MnPd2In (space group Fm-3m)
functional: r2SCAN
lowest optical phonon at the zone centre (negative if imaginary): 113.6 cm⁻¹